[TASK] Hf3TaN4 (Pmm2), +2.25% uniaxial strain along [100]: calculated energy gap = 0.00 eV
[HSE06] Ba2Hg(BO3)2 (C2/m): calculated energy gap = 2.95 eV
[r2SCAN+rVV10] Sr(OH)Cl·2H2O (P4/nmm): calculated energy gap = 5.72 eV
[HSE06] GaPSe2S2 (No. 5): calculated energy gap = 2.64 eV
[HSE06] CdTlF6 (No. 148): calculated energy gap = 0.00 eV
[rMS-RPBEl] Au3Ge (No. 221): calculated energy gap = 0.00 eV
[HSE06+D3(BJ)] AsSeBr (No. 11): calculated energy gap = 1.53 eV
[HSE06] Rb2Y2UTe6 (No. 12): calculated energy gap = 1.93 eV
[DD-r2SCANH] CaNiCo2O6 (No. 12): calculated energy gap = 2.52 eV
[r2SCAN+rVV10] K4Ge(P2S6)2 (C2/c): calculated energy gap = 2.44 eV; vs measured: K4Ge(P2S6)2 (monoclinic): band gap = 3.0 eV (single crystal)
[BEEF-vdW] Au3BiO6 (No. 65), in the Cu3BiO6 lattice: calculated energy gap = 0.00 eV
[HSE06] RbNa2CrO4 (I-42m): calculated energy gap = 2.44 eV
[LDA] LaYSbC2 (I4mm): calculated energy gap = 0.00 eV
[HSE06] CsFeMoO5 (No. 62): calculated energy gap = 4.16 eV
[GW (G₀W₀@HSE06)] KCd2InSe4 (I-42m): calculated energy gap = 1.89 eV
[r2SCAN+D3(BJ)] C10H20MgO12 (No. 2), at p = 0.5 GPa: calculated energy gap = 3.37 eV
[HSE06] Rb3PbNp2O9 (P-3m1): calculated energy gap = 1.02 eV
[HSE06] Y2SeS (No. 160): calculated energy gap = 0.00 eV
[HSEsol+SOC] Sc3BC3, slab cut parallel to the (110) plane, slab thickness of about 12 Å, surface indexed in the ordered cell: calculated energy gap = 0.00 eV
[HSE06] chalcopyrite CdSnP2 (No. 122), strained +2.25% in shear between [001] and [100]: calculated energy gap = 1.12 eV; vs measured: unstrained CdSnP2 (I-42d): band gap = 1.2 eV
[r2SCAN] LiAlSi2O6 (No. 14): calculated energy gap = 6.46 eV
[HSE06] Na2RhO2F (No. 164): calculated energy gap = 3.34 eV
[HSE06] vacancy-ordered double perovskite Rb2PdBr6: calculated energy gap = 1.30 eV
[HSE06] Nb3Zr2W3 (No. 71), strained +3.6% in shear between [100] and [001]: calculated energy gap = 0.00 eV